Formula & Space group & System & Method & Remark & Result \\
\hline
chalcopyrite MgSiP2 & I-42d, #122 & - & r2SCAN & no self-trapped carrier was found & hole self-trapping energy 0.00 eV \\
(NH4)6Tl3Mg8RuF27 & R3, #146 & spin-unpolarized & HSE06 & - & calculated band gap 4.24 eV \\
ZrTi3O8 & Pm & +2.4% uniaxial strain along [010] & r2SCAN & - & volume 12.3 Å³/atom \\
NaIBr4 & C2/c, #15 & - & r2SCAN+rVV10 & - & hole mass (at 8° from the normal to the ab plane) 3.1 m_e; hole mass (at 8° from a) 10 m_e; hole mass (along b) 12 m_e \\
tetragonal BaTiO3 & - & Si replacing O (Si_{O}), Wyckoff site 1b, x = 0.5, y = 0.5, z = 0.04 & r2SCAN with HSE06 band edges & further charges may be stable; By its imaginary polar vibration the perfect crystal would distort at 0 K, and these numbers are for the undistorted form & relaxation energy (hole capture at charge +3) 1.33 eV; mean phonon energy (hole capture at charge +3) 49 meV; emission width at 300 K (hole capture at charge +3) 0.70 eV \\
a-SiO2/largely crystalline HfO2 stack with a dipole layer of UO_x & - & - & r2SCAN with HSE06's opening & a learned potential made the glass & calculated slab gap 2.725 eV \\
KPbF3 & P213, #198 & - & r2SCAN & - & volume 20.7 Å³/atom \\
CaCu5 & P6/mmm, #191 & (10-10) facet, top layer Cu, then 2 Cu and, on the other side, top layer CaCu, then Cu & r2SCAN & - & mean surface energy 1.27 J/m²; mean tensile surface stress averaged over directions 1.1 N/m \\
wurtzite-derived Mg2PN3 & - & Nd replacing Mg (Nd_{Mg}) & r2SCAN with HSE06 band edges & - & unpaired electrons outside 4f shells (charge +1) 0.00; unpaired electrons outside 4f shells (charge 0) 1; unpaired electrons outside 4f shells (charge -1) 0.00; unpaired electrons outside 4f shells (charge -3) 0.00 \\
CoF3 & C2 & - & r2SCAN+U & - & bulk modulus 37 GPa \\
Sr2ZnP2 & Cmc21, #36 & Sr antisite on the Zn site (Sr_{Zn}), at the defect's most favorable μ limit & r2SCAN+rVV10 with HSE06 band edges & - & formation energy with Fermi level at valence band top (charge 0) 1.31 eV \\
Hf4Ir3Pd & Pm, #6 & - & r2SCAN & - & interband ε2 (3 eV) 18; interband ε2 (5 eV) 14 \\